| crystal | space group | theory | unit cell volume [Å³] | number of atoms in the cell |
|---|---|---|---|---|
| hafnium oxide Hf4O5 | I4/m, tetragonal | MACE-MPA-0 (machine-learned potential) | 220.6 | 18 |
| Sc2In2AlGa2N7 | Cm, monoclinic | DFT (r2SCAN) | 305.5 | 28 |